1. TbMg2 [P63/mmc]: r2SCAN Im ε_inter at ħω = 0.5 eV 106, Im ε_inter at ħω = 0.75 eV 59, Im ε_inter at ħω = 1 eV 34, Im ε_inter at ħω = 1.25 eV 20, Im ε_inter at ħω = 1.5 eV 12, Im ε_inter at ħω = 2 eV 10
2. CaGe3Pt [I4mm]: r2SCAN Im ε_inter at ħω = 3 eV 19, Im ε_inter at ħω = 5 eV 7.2
3. Ga2RhSc [Cmcm]: r2SCAN Im ε_inter at ħω = 0.5 eV 49, Im ε_inter at ħω = 0.75 eV 39, Im ε_inter at ħω = 1 eV 27, Im ε_inter at ħω = 1.25 eV 18, Im ε_inter at ħω = 1.5 eV 19, Im ε_inter at ħω = 2 eV 13
4. Co4SnZr [F-43m]: r2SCAN Im ε_inter at ħω = 0.5 eV 39, Im ε_inter at ħω = 0.75 eV 34, Im ε_inter at ħω = 1 eV 50, Im ε_inter at ħω = 1.25 eV 45, Im ε_inter at ħω = 1.5 eV 43, Im ε_inter at ħω = 2 eV 32
5. BaAu2Al [P63/mmc]: r2SCAN Im ε_inter at ħω = 3 eV 3.8, Im ε_inter at ħω = 5 eV 4.5
6. BCu3Se4 [I-42m]: r2SCAN Im ε_inter at ħω = 0.5 eV 52, Im ε_inter at ħω = 0.75 eV 29, Im ε_inter at ħω = 1 eV 18, Im ε_inter at ħω = 1.25 eV 7.3, Im ε_inter at ħω = 1.5 eV 2.5, Im ε_inter at ħω = 2 eV 1.3
7. Ga3Nb2Rh [P63/mmc]: r2SCAN Im ε_inter at ħω = 0.5 eV 51, Im ε_inter at ħω = 0.75 eV 42, Im ε_inter at ħω = 1 eV 41, Im ε_inter at ħω = 1.25 eV 40, Im ε_inter at ħω = 1.5 eV 29, Im ε_inter at ħω = 2 eV 20
8. Au7Ca2Mg [P-4m2]: r2SCAN Im ε_inter at ħω = 0.5 eV 98, Im ε_inter at ħω = 0.75 eV 50, Im ε_inter at ħω = 1 eV 29, Im ε_inter at ħω = 1.25 eV 17, Im ε_inter at ħω = 1.5 eV 15, Im ε_inter at ħω = 2 eV 11
9. Ge3Pt2 [P63/mmc]: r2SCAN Im ε_inter at ħω = 0.5 eV 50, Im ε_inter at ħω = 0.75 eV 40, Im ε_inter at ħω = 1 eV 36, Im ε_inter at ħω = 1.25 eV 34, Im ε_inter at ħω = 1.5 eV 30, Im ε_inter at ħω = 2 eV 25
10. Ti2Zn3 [I4/mmm]: r2SCAN Im ε_inter at ħω = 0.5 eV 39, Im ε_inter at ħω = 0.75 eV 34, Im ε_inter at ħω = 1 eV 25, Im ε_inter at ħω = 1.25 eV 23, Im ε_inter at ħω = 1.5 eV 22, Im ε_inter at ħω = 2 eV 18
11. BaIrP2Ru [I-4m2]: r2SCAN Im ε_inter at ħω = 3 eV 11, Im ε_inter at ħω = 5 eV 7.0
12. CaYCu2Ga4 [Amm2]: r2SCAN Im ε_inter at ħω = 0.5 eV 41, Im ε_inter at ħω = 0.75 eV 26, Im ε_inter at ħω = 1 eV 40, Im ε_inter at ħω = 1.25 eV 32, Im ε_inter at ħω = 1.5 eV 30, Im ε_inter at ħω = 2 eV 25
13. LaPd4Zn6 [P-6m2]: r2SCAN Im ε_inter at ħω = 0.5 eV 146, Im ε_inter at ħω = 0.75 eV 100, Im ε_inter at ħω = 1 eV 63, Im ε_inter at ħω = 1.25 eV 36, Im ε_inter at ħω = 1.5 eV 20, Im ε_inter at ħω = 2 eV 8.8
14. orthorhombic Co2Si: r2SCAN Im ε_inter at ħω = 3 eV 11, Im ε_inter at ħω = 5 eV 7.8
15. CoIr2La6Rh [R3]: r2SCAN Im ε_inter at ħω = 3 eV 15, Im ε_inter at ħω = 5 eV 7.3
16. Ag6AuZn2 [C2/m]: r2SCAN Im ε_inter at ħω = 0.5 eV 83, Im ε_inter at ħω = 0.75 eV 41, Im ε_inter at ħω = 1 eV 29, Im ε_inter at ħω = 1.25 eV 15, Im ε_inter at ħω = 1.5 eV 9.0, Im ε_inter at ħω = 2 eV 4.6
17. Ag5BaCd [I-4m2]: r2SCAN Im ε_inter at ħω = 3 eV 4.4, Im ε_inter at ħω = 5 eV 4.6
18. NdPdSn [Pnma]: r2SCAN Im ε_inter at ħω = 0.5 eV 34, Im ε_inter at ħω = 0.75 eV 21, Im ε_inter at ħω = 1 eV 21, Im ε_inter at ħω = 1.25 eV 23, Im ε_inter at ħω = 1.5 eV 18, Im ε_inter at ħω = 2 eV 13
19. La5Ru2Ge [I4/mcm]: r2SCAN Im ε_inter at ħω = 0.5 eV 61, Im ε_inter at ħω = 0.75 eV 36, Im ε_inter at ħω = 1 eV 42, Im ε_inter at ħω = 1.25 eV 36, Im ε_inter at ħω = 1.5 eV 33, Im ε_inter at ħω = 2 eV 27
20. La3SbSi [Cmmm]: r²SCAN+rVV10 Im ε_inter at ħω = 3 eV 12, Im ε_inter at ħω = 5 eV 8.1
21. C4PdSc3 [Immm]: r2SCAN Im ε_inter at ħω = 3 eV 7.8, Im ε_inter at ħω = 5 eV 7.8
22. NiAs-type STi: r2SCAN Im ε_inter at ħω = 0.5 eV 75, Im ε_inter at ħω = 0.75 eV 51, Im ε_inter at ħω = 1 eV 35, Im ε_inter at ħω = 1.25 eV 29, Im ε_inter at ħω = 1.5 eV 25, Im ε_inter at ħω = 2 eV 18
23. LaPtCu4 [F-43m]: r2SCAN Im ε_inter at ħω = 0.5 eV 80, Im ε_inter at ħω = 0.75 eV 43, Im ε_inter at ħω = 1 eV 48, Im ε_inter at ħω = 1.25 eV 32, Im ε_inter at ħω = 1.5 eV 11, Im ε_inter at ħω = 2 eV 13
24. BCaPdRh2 [P4/mmm]: r2SCAN Im ε_inter at ħω = 3 eV 11, Im ε_inter at ħω = 5 eV 4.8